| Formula | Space group | Functional | Remark | Result |
|---|---|---|---|---|
| monoclinic RuCo intermetallic | No. 6 | vdW-DF | another spin order may be lower | total magnetic moment per formula unit 0.82 μB |
| trigonal MoVS3Se | No. 156 | PBE+D3(BJ) | - | total spin moment per formula unit 0.75 μB |
| orthorhombic GaSiAs | No. 36 | r2SCAN+rVV10 | - | total spin moment 0.00 μB/formula unit |
| rhombohedral CoPd2Ni2 intermetallic | No. 160 | DFT (PBE) | another spin order may be lower | total magnetic moment per formula unit 3.75 Bohr magnetons |
| HfTi2B2C2 | R-3m | r2SCAN meta-GGA | - | net moment per formula unit 0.00 μB |
| rhombohedral Ni3HgGaS2 (nickel mercury gallium sulfide) | No. 166 | r2SCAN meta-GGA | the magnetic order is undecided | magnetic moment 0.00 μB per formula unit |
| triclinic Cu2Sn2O5 (copper tin oxide) | No. 1 | r2SCAN+rVV10 | - | total spin moment per formula unit 0.01 μB |
| MnF3 | P212121 | r2SCAN+U | - | total spin moment 4.0 μB per formula unit |
| orthorhombic AgVF7 (silver vanadium fluoride) | No. 63 | r2SCAN+U | - | total spin moment 0.00 μB/formula unit |
| monoclinic PdGeTe4 | No. 10 | r2SCAN+rVV10 | - | magnetic moment 0.00 μB per formula unit |
| tetragonal Fe3Co4 intermetallic | No. 139 | DFT (PBEsol) | - | net magnetic moment 14.79 μB per formula unit |
| tetragonal Hf2Al5Ge (hafnium aluminum germanide) | No. 115 | r2SCAN meta-GGA | - | total spin moment 0.00 μB per formula unit |
| Ta2VSi | I-42m | r2SCAN meta-GGA | - | magnetic moment 0.00 μB/formula unit |
| LaRhB | C2/m | r2SCAN meta-GGA | - | net moment 0.00 μB/formula unit |
| tetragonal Sr4WCr3O12 (strontium tungsten chromium oxide) | No. 123 | PBE+U | another spin order may be lower | net magnetic moment 2.0 μB per formula unit |
| triclinic SrCuF6 (strontium copper fluoride) | No. 2 | r2SCAN meta-GGA | - | total magnetic moment 0.00 μB per formula unit |
| tetragonal Fe3Rh5Si2 (iron rhodium silicide) | No. 127 | r2SCAN meta-GGA | - | magnetic moment 11.97 μB per formula unit |
| tetragonal Fe2RhNi intermetallic | No. 123 | DFT (PBE) | - | total magnetic moment per formula unit 7.53 Bohr magnetons |
| layered LiVO2 | No. 166 | revPBE+D3 | in its own antiferromagnetic order | total magnetic moment 0.00 μB per formula unit |
| orthorhombic Li3Cu2Be intermetallic | No. 25 | r2SCAN meta-GGA | - | total spin moment 0.00 μB per formula unit |
| Fe2Co2PtNi | Amm2 | DFT (PBE) | another spin order may be lower | magnetic moment per formula unit 10.08 μB |
| hexagonal CaNd5Mg3 intermetallic | No. 193 | r2SCAN meta-GGA | 4f moments left out | magnetic moment 0.00 μB/formula unit |
| YbPtSn | P-62m | r2SCAN meta-GGA | - | M_tot 0.00 μB per formula unit |
| tetragonal Os2Al3 intermetallic | No. 139 | r2SCAN meta-GGA | - | total magnetic moment per formula unit 0.00 Bohr magnetons |